Calculated properties

Formula	Symmetry	experimental value	Theory	Entropy of lattice vibrations at 50 K [J/(mol K)]	Entropy of lattice vibrations at 100 K [J/(mol K)]	Entropy of lattice vibrations at 200 K [J/(mol K)]	Entropy of lattice vibrations at 298 K [J/(mol K)]	Entropy of lattice vibrations at 600 K [J/(mol K)]	Entropy of lattice vibrations at 1000 K [J/(mol K)]
HfTa(PO$_{4}$)$_{3}$	R3c	-	r²SCAN	26	82	194	292	517	712
FeSc$_{2}$SnO$_{6}$	P1	-	r2SCAN+U	7	36	111	180	331	453
SnTeSe$_{4}$	P2/m	-	r2SCAN+rVV10	39.6	102.0	191.4	247.8	350.4	426.6
Ba5Os3O15Cl	P63cm	-	r²SCAN	86	233	468	641	1006	1296
CuCo$_{4}$GaSe$_{8}$	F-43m	-	r²SCAN	28	118	288	412	645	822
Rb2CrF5	Pnma	-	r2SCAN+U	28.8	83.2	172.8	237.6	366.4	466.4
NiCu3	Cmmm	-	r²SCAN	6.8	32.8	83.2	119.2	186.4	236.8
Rb$_{3}$BiO$_{3}$	P2$_{1}$3	-	r²SCAN	49.0	114.8	205.8	266.0	381.5	469.0
Sr5V3O12Cl	P63/m	-	r²SCAN	50	162	361	512	827	1082
AuCrS4	P2/m, No. 10	-	r²SCAN	13.8	45.0	109.2	158.4	256.2	331.2
YNi$_{2}$B$_{2}$C	I4/mmm	-	r²SCAN	5.4	25.8	73.8	115.2	203.4	275.4
high-temperature La$_{2}$WO$_{6}$	-	La2WO6 (phase not stated): standard entropy 192 J/(mol K)	r²SCAN	19.8	61.2	141.3	206.1	342.9	452.7